DFT results

trigonal yttrium copper selenide (YCuSe2) (space group P3m1, #156) / DFT-HSE06 / calculated minimum direct band gap 2.49 eV / calculated E_g (with SOC) 1.94 eV